DFT results

Task: estimate the PBEsol result for Si: the Si(001) surface with 2 P and 4 H added, structure 0bf344.
Answer: energy referenced to the starting point -2.46 eV